Hg2 Mo2 O7 [P-1] was studied in r2SCAN+rVV10, where its cell volume equals 320.1 Å³ and its number of atoms in the cell equals 22.

Au1 Ba2 O4 Tl1 [P4/mmm] was studied in r²SCAN, where its cell volume equals 157.7 Å³, its number of atoms in the cell equals 8 and its volume per atom equals 19.71 Å³.

Within r2SCAN+rVV10, PbGe2I6 [P-31m] is found to have a cell volume of 342.1 Å³ and a number of atoms in the cell of 9.

Within HSE06, C1 Mg1 Zr2 [R-3m] is found to have a cell volume (hexagonal axes) of 224.5 Å³, a number of formula units Z of 3 and a volume per atom of 18.71 Å³.

Within HSE06, zinc blende ZnS is found to have a cell volume (8 atoms) of 159.7 Å³.

Within PET-OMat-S+D3(BJ) (machine-learned potential), rutile tin dioxide [P4_2/mnm] is found to have a cell volume (6 atoms) of 74.52 Å³.

Within SCAN, V2RuNiSi2 [R3m] is found to have a cell volume (hexagonal axes, Z = 3) of 255.6 Å³.

Ag5 Cd1 [F-43m] was studied in PBEsol+U, where its cell volume equals 439.5 Å³, its number of formula units Z equals 4 and its volume per atom equals 18.31 Å³.

Ba1 Bi1 O6 P1 [P312] was studied in PBEsol+D3(BJ), where its cell volume (Z = 1) equals 130.9 Å³.

Within GFN1-xTB (tight binding), Mo1 S2 Se2 Ti1 [P3m1] (remark: doubtful: it relaxed to a cell whose proportions differ from the given one's by over 8%) is found to have a cell volume of 111.3 Å³, a number of atoms in the cell of 6 and a volume per atom of 18.56 Å³.

Nb1 Se4 Y1 [C2/c] was studied in PBEsol, where its cell volume (24 atoms) equals 572.6 Å³ and its volume per atom equals 23.86 Å³.

Within SevenNet-l3i5 (machine-learned potential), Cd1 Cu2 Ge1 S2 Te2 [Fmm2] is found to have a cell volume (Z = 4) of 789.4 Å³.

tiemannite (mercury selenide) was studied in PBE+D3(BJ), where its cell volume (8 atoms) equals 236.5 Å³.

Cu2 Pb1 S4 Si1 [P3_221] was studied in PBEsol, where its cell volume equals 466.1 Å³ and its number of formula units Z equals 3.

Mg2 O3 Pd1 [Immm] was studied in r²SCAN, where its cell volume (Z = 2) equals 120.6 Å³.

Within r²SCAN, Cr1 Ta11 [Cmmm] is found to have a cell volume of 421.7 Å³ and a number of formula units Z of 2.

Sr3Ru2Se7 [I4/mmm] was studied in PBEsol, where its cell volume equals 567.1 Å³ and its number of atoms in the cell equals 24.

Within r2SCAN+rVV10, Al1 In2 Te3 [C2/m] is found to have a cell volume of 824.9 Å³ and a number of atoms in the cell of 24.

Hf1 La1 [Pm-3m] was studied in vdW-DF3-opt2, where its cell volume equals 54.11 Å³ and its number of atoms in the cell equals 2.

Al3 Rh1 [P4/nmm] was studied in PET-OMat-S (machine-learned potential), where its cell volume equals 121.9 Å³ and its number of atoms in the cell equals 8.

Hf1 P1 V1 [Pnma] was studied in r²SCAN, where its cell volume (12 atoms) equals 178.2 Å³.

Within r²SCAN, RbAuP [Cmce] is found to have a cell volume of 689.3 Å³, a number of formula units Z of 8 and a volume per atom of 28.72 Å³.

Within PBE+U, F7 Mn2 Na1 Sr1 [Imma] is found to have a cell volume of 657.4 Å³, a number of formula units Z of 4 and a volume per atom of 14.94 Å³.

Within rVV10, Ge2 S1 Te3 [Cm] is found to have a cell volume (12 atoms) of 394.6 Å³.